Calculated properties

Compound & Space group & System & Functional & Remark & Result \\
\hline
zirconium silicon selenide (001) [P4/nmm] grown on zinc pyrovanadate (110) [C2/m] & - & - & r2SCAN+rVV10 & - & shortest distance across 2.99 Å; interface dipole -0.36 eV \\
MnRhPdGa & I-4m2 & - & r2SCAN meta-GGA & - & net magnetic moment 0.00 μB/atom \\
AgBiOSe & P4/nmm, No. 129 & biaxially strained by +3% in the (110) plane, cell otherwise fixed & HSE06 hybrid DFT & - & mean distance to the nearest neighbour 2.589 Å; shortest distance from Bi to its first shell of neighbours 2.362 Å; longest distance from Bi to its first shell of neighbours 2.362 Å \\
BaAl & P63/mmc, No. 194 & - & r2SCAN+rVV10 & - & interband ε2 (3 eV) 5.4; interband ε2 (5 eV) 3.6 \\
Cd4Te3S & Pmm2, No. 25 & vanadium on the Cd site, Wyckoff site 1b, x = 0, y = 0.5, z = 0.06 & r2SCAN+rVV10 with HSE06 band edges & - & zero phonon line (electron capture at charge +1) 0.73 eV; relaxation energy (electron capture at charge +1) 0.33 eV; mean phonon energy (electron capture at charge +1) 25 meV; lower bound on the Huang Rhys factor (electron capture at charge +1) 13.6; classical barrier to nonradiative capture (electron capture at charge +1) 0.12 eV; emission peak if radiative (electron capture at charge +1) 0.40 eV \\
Ba6MgIn & I4/mmm, No. 139 & - & r2SCAN meta-GGA & - & net magnetic moment 0.00 μB/atom \\
Sr4Hf3O10 & I4/mmm, No. 139 & holes & r2SCAN + SOC & - & highest power factor over relaxation time (300 K) 16 ×10¹⁰ W/(m K² s); highest power factor over relaxation time (600 K) 30 ×10¹⁰ W/(m K² s); highest power factor over relaxation time (900 K) 39 ×10¹⁰ W/(m K² s) \\
Co2Ga3 & P-3m1, No. 164 & - & r2SCAN meta-GGA & - & mean field temperature 139 K; Curie Weiss temperature 139 K; magnon bandwidth 327 meV \\
SrCaMgAsP & Cmc21, No. 36 & - & r2SCAN+rVV10 & - & bulk modulus 48 GPa \\
a-(In2O3)0.68(Ga2O3)0.25(Al2O3)0.07 & - & - & r2SCAN with HSE06's shift & a learned potential made the glass & refractive index at 633 nm 2.037 \\
Li4PbFeO6 & C2, No. 5 & - & r2SCAN+U & has imaginary modes & most imaginary phonon frequency -183 cm-1; highest phonon frequency 667 cm-1; highest longitudinal phonon frequency at gamma 667 cm-1 \\
InAl3Sb4 & P-43m, No. 215 & - & r2SCAN+rVV10 & - & specific heat at 300 K 0.271 J/(g K) \\